PBEsol run on IrO6Sc3 [R-3] finished: cell volume V (hexagonal axes) = 693.7 Å³, number of formula units Z = 6
PBEsol run on TiMoC [I41md] finished: cell volume V = 151.4 Å³, number of atoms in the cell = 12
r²SCAN run on At3Ba4BrH4 [I4mm] finished: cell volume V = 721.6 Å³, number of formula units Z = 2, volume per atom = 30.07 Å³
r²SCAN run on Fe4Ti2Zn [P6/mmm] finished: cell volume V = 190.5 Å³, number of atoms in the cell = 14, volume per atom = 13.61 Å³
r²SCAN run on Al2BiSb [I-42d] finished: cell volume V = 492.7 Å³, number of formula units Z = 4
r2SCAN+rVV10 run on Sn3PbO4 [I4mm] finished: cell volume V = 285.8 Å³, number of atoms in the cell = 16
MACE-MPA-0 (machine-learned potential) run on Li2InAlSe2S2 [C2] finished: cell volume V = 371.0 Å³, number of formula units Z = 2
PET-OMat-S (machine-learned potential) run on ordered CdSe0.5Te0.5 [R-3m] finished: cell volume V (hexagonal axes) = 315.2 Å³, number of atoms in the cell = 12
r²SCAN run on Cl3I3Y2 [P-6] (remark: doubtful: it relaxed to a cell whose proportions differ from the given one's by over 8%) finished: cell volume V = 280.4 Å³, number of formula units Z = 1, volume per atom = 35.05 Å³
MACE-MPA-0+D3(BJ) (machine-learned potential) run on P2S3 [R-3m] finished: cell volume V (hexagonal axes) = 280.7 Å³, number of atoms in the cell = 15, volume per atom = 18.72 Å³
r2SCAN+rVV10 run on AlIn2N3 [Cc] finished: cell volume V (24 atoms) = 324.7 Å³
HSE06 run on AgF3 [C2/c] finished: cell volume V (16 atoms) = 252.8 Å³
r²SCAN run on W3MoN4 [Pmn21] finished: cell volume V = 162.5 Å³, number of atoms in the cell = 16, volume per atom = 10.16 Å³
HSE06 run on Mg4O10Ti3 [Pbca] finished: cell volume V = 675.9 Å³, number of formula units Z = 4
rSCAN run on LaO4Ta [I4_1/amd] finished: cell volume V = 395.3 Å³, number of atoms in the cell = 24
r2SCAN+D3(BJ)+SOC run on Al3Zr2 [Fdd2] finished: cell volume V (40 atoms) = 733.1 Å³